Nb3Ga deposited on GaP (001) by r2SCAN with HSE06 band edges (remark: this method failed its lab check) → electron Schottky barrier 0.96 eV, hole Schottky barrier 1.27 eV
monoclinic AsAtO5 (Cc, No. 9) by r2SCAN → calculated minimum direct energy gap 2.77 eV, calculated E_g^SOC 2.11 eV, calculated min. direct gap (incl. SOC) 2.13 eV
La2Ir2Cu (Immm) by r2SCAN → T_c assuming an effective Coulomb repulsion μ* of 0.10 2.3 K, T_c assuming an effective Coulomb repulsion μ* of 0.16 1.1 K
CdBeS2 (I-42d), interstitial H, in the growth that favours it most by r2SCAN with HSE06 band edges → energy of defect formation with the Fermi level at the gap centre 1.95 eV
CaMoO4 (001) (scheelite structure)–Rh (001) interface by r2SCAN+rVV10 (remark: this method failed a lab check: a work of adhesion's change between two substrates) → work of separation (WoS) 1.15 J m⁻², work of adhesion (capped at twice the metal surface energy) 1.15 J m⁻², equilibrium contact angle 129 deg
Cd2V2O7 (C2/m) by G0W0@r2SCAN → calculated G₀W₀ gap 4.35 eV
AgIn2Cl7 (R-3m) by SevenNet-0 (machine-learned potential) → ΔH_f -0.81 eV atom⁻¹
hexagonal tungsten monocarbide, (11-20) in-plane biaxial strain of +0.75% by r2SCAN → electronic DOS in a window of about ±0.2 eV centered on the Fermi energy 0.128 states/eV per atom, E_strain 3.282 meV atom⁻¹, average of the two in-plane principal stresses (tension taken as positive) 6.763 GPa
monoclinic Cd2Si2AsP3 (C2, No. 5), P monovacancy (V_P), Wyckoff position 4c at (0.25, 0.24, 0.3) by r2SCAN with HSE06 band edges (remark: further charges may be stable) → (+3/+1) charge transition level above the VBM 0.10 eV, (+3/+1) charge transition level below the CBM 1.81 eV, (+1/0) charge transition level above the VBM 0.80 eV, (+1/0) charge transition level below the CBM 1.11 eV, (0/-1) charge transition level above the VBM 0.98 eV, (0/-1) charge transition level below the CBM 0.93 eV
monoclinic TlAgPuCl5 (C2/c, No. 15) by r2SCAN+U → calculated bandgap 1.94 eV
33R-SiC (R3m) by r2SCAN → C11 524 GPa, C12 110 GPa, C13 51.8 GPa, C33 576 GPa, C44 174 GPa, C14 5.0 GPa
orthorhombic SrLa3Au2 (Pmc2_1, No. 26) by r2SCAN → Sr 4d partial density of states at the Fermi level per eV per Sr atom 0.86, La 5d partial density of states at the Fermi level per eV per La atom 1.27, La 4f partial density of states at the Fermi level per eV per La atom 0.15, Au 5d partial density of states at the Fermi level per eV per Au atom 0.079
ScPb2 (P21/m) by r2SCAN → bulk elastic modulus 58 GPa
monoclinic KSrCuH4 (P2_1/m, No. 11) by r2SCAN → C11 49.7 GPa, C12 9.3 GPa, C13 13.6 GPa, C22 46.4 GPa, C23 13.7 GPa, C33 48.2 GPa
monoclinic RbAm2F8 (C2/m, No. 12) by HSE06 → calculated bandgap 0.00 eV
tetragonal Zn2SnSiAs4 (I-4, No. 82) by r2SCAN → largest squared electromechanical coupling factor for thickness-shear vibration 0.1 %, highest e_31,f under substrate clamping 0.11 C/m², energy-harvesting figure of merit FOM_max 0.1 GPa